Formula & Theory & Result \\
\hline
fcc Au(110) deposited on trirutile Bi2MgO6(110) & r²SCAN+rVV10 & shortest nearest-neighbor distance across the interface 2.12 Å; interface dipole -1.81 eV \\
AlB2-type ThNi2(10-11) deposited on orthorhombic InS(100) & r²SCAN+rVV10 & shortest nearest-neighbor distance across the interface 2.20 Å; interface dipole -1.92 eV \\
bcc Ta(110) deposited on tetragonal MgF2(110) & r²SCAN+rVV10 & shortest nearest-neighbor distance across the interface 2.22 Å; interface dipole 0.608 eV \\
R-3m PdCoO2(01-12) on P4/nmm TmOI(001) & r²SCAN+rVV10 & shortest nearest-neighbor distance across the interface 3.21 Å; interface dipole 0.507 eV \\
rock-salt LaBi(100) deposited on orthorhombic Si2CN4(100) & r²SCAN+rVV10 & shortest nearest-neighbor distance across the interface 2.42 Å; interface dipole -1.10 eV \\
orthorhombic BaAu2P4(001) deposited on cubic MgSe(100) & r²SCAN+rVV10 & shortest nearest-neighbor distance across the interface 2.44 Å \\
tetragonal Ti5Si4(001) deposited on rock-salt LiI(100) & r²SCAN+rVV10 & shortest nearest-neighbor distance across the interface 2.64 Å; interface dipole 0.0334 eV \\
Fdd2 Y3Ge5(010) on R-3m Bi2Te2Se(0001) & r²SCAN+rVV10 & shortest nearest-neighbor distance across the interface 2.77 Å; interface dipole -0.501 eV \\
tetragonal NbP(101) deposited on zircon-type ZrSiO4(100) & r²SCAN+rVV10 & shortest nearest-neighbor distance across the interface 2.09 Å; interface dipole 0.126 eV \\
orthorhombic Co2Si(001) deposited on rhombohedral MgPdF6(01-12) & r²SCAN+rVV10 & shortest nearest-neighbor distance across the interface 1.61 Å; interface dipole -2.98 eV \\
hexagonal Ti(0001) deposited on scheelite CaWO4(101) & r²SCAN+rVV10 & shortest nearest-neighbor distance across the interface 1.95 Å; interface dipole 2.81 eV \\
Pm-3m HfRu(100) on P6322 CaTa4O11(10-12) & r²SCAN+rVV10 & shortest nearest-neighbor distance across the interface 2.04 Å; interface dipole 0.991 eV \\
fcc Ag(111) deposited on trigonal BaMg2Sb2(0001) & r²SCAN+rVV10 & shortest nearest-neighbor distance across the interface 2.61 Å; interface dipole 1.07 eV \\
I4/mmm Mn2Au(110) on R-3m KDyS2(0001) & r²SCAN+rVV10 & shortest nearest-neighbor distance across the interface 3.52 Å; interface dipole 2.69 eV \\
hexagonal CuAlO2(10-10) deposited on kesterite Cu2ZnSnS4(100) & r²SCAN+rVV10 & shortest nearest-neighbor distance across the interface 2.05 Å \\
orthorhombic W2C(101) deposited on cubic Cs2SnCl6(111) & r²SCAN+rVV10 & shortest nearest-neighbor distance across the interface 2.47 Å; interface dipole 0.48 eV \\